First-principles data

formula  space group  method  remark  result
cubic sodium bismuth telluride (Na3BiTe3)  P213, cubic  r2SCAN+rVV10  -  unit-cell volume (Z = 4) 849.8 Å³
triclinic BaCaLaSbO6  P-1, triclinic  DFT (r2SCAN)  -  volume of the conventional unit cell 304.6 Å³; number of atoms in the cell 20; volume per atom 15.23 Å³
monoclinic HfO2  P21/c, monoclinic  DFT (LDA)  -  volume of the conventional unit cell (Z = 4) 132.3 Å³
SrTe  P63/mmc  vdW-DF3-opt1  -  cell volume V 146.2 Å³; number of formula units Z 2
rhombohedral CaAg2Au4Sn intermetallic  R-3m, rhombohedral  DFT (r2SCAN)  -  unit cell volume (hexagonal axes, 24 atoms) 471.6 Å³; volume per atom 19.65 Å³
monoclinic copper nickel iron oxide (Cu2Ni2Fe5O12)  C2/m, monoclinic  DFT (r2SCAN)  -  conventional cell volume 876.1 Å³; number of formula units Z 4; volume per atom 10.43 Å³
rhombohedral gallium lutetium oxide (GaLu3O6)  R3, rhombohedral  SevenNet-l3i5 (machine-learned potential)  -  unit cell volume (hexagonal axes, Z = 3) 379.9 Å³
monoclinic hafnium tantalum niobium sulfide (HfTaNb2S8)  C2/m, monoclinic  rVV10  -  unit-cell volume (Z = 2) 492.8 Å³
tetragonal Mg5S2Te3  I-4m2, tetragonal  hybrid DFT (HSE06)  -  unit cell volume 575.1 Å³; number of atoms in the cell 20
Zr6Ga2Al  P-62m  DFT (LDA)  -  unit cell volume 177.0 Å³; number of formula units Z 1
trigonal HfPt2S3Se3  P3m1, trigonal  HSE06+D3(BJ)  -  unit cell volume (Z = 1) 175.5 Å³; volume per atom 19.50 Å³
BaMgCu  P-6m2  hybrid DFT (HSE06)  -  unit-cell volume 95.35 Å³; number of atoms in the cell 3
orthorhombic Pb3TeO4I2  Amm2, orthorhombic  DFT-PBEsol  -  volume of the unit cell (20 atoms) 437.3 Å³
orthorhombic Be2PN3  Cmc21, orthorhombic  DFT (LDA)  -  unit cell volume (Z = 4) 184.2 Å³; volume per atom 7.676 Å³
hexagonal FeGeN2  P63/mmc, hexagonal  hybrid DFT (HSE06)  -  conventional cell volume 82.18 Å³; number of formula units Z 2
Cu3CSe  Amm2  PET-OMat-S (machine-learned potential)  -  unit-cell volume (10 atoms) 128.5 Å³; volume per atom 12.85 Å³
triclinic copper tantalum oxide (CuTa2O6)  P-1, triclinic  DFT-PBEsol  doubtful: the cells may differ in a second way, such as a distortion that only some of them made, so their differences needn't come from the stated change  conventional cell volume (9 atoms) 111.9 Å³
monoclinic potassium sodium manganese antimonide (KNaMnSb)  P21/m, monoclinic  DFT-PBE  -  unit cell volume (8 atoms) 259.2 Å³
orthorhombic potassium nickel selenide (K2NiSe2)  Immm, orthorhombic  hybrid DFT (HSE06)  -  unit cell volume (Z = 2) 259.4 Å³
KYLuF7  Amm2  MS-PBEl  -  unit-cell volume 343.9 Å³; number of atoms in the cell 20; volume per atom 17.20 Å³
hexagonal hafnium gold aluminum silicide (Hf3AuAl3Si2)  P-62m, hexagonal  DFT-PBEsol  -  conventional cell volume 150.3 Å³; number of formula units Z 1; volume per atom 16.70 Å³
tetragonal Ti7Ru intermetallic  I4/mmm, tetragonal  DFT (r2SCAN)  -  cell volume (Z = 2) 262.6 Å³
cubic SiIn  Fm-3m, cubic  DFT-PBEsol  -  unit cell volume 170.8 Å³; number of formula units Z 4
ZnGa2SSe3  P1  DFT (r2SCAN)  -  cell volume 163.7 Å³; number of formula units Z 1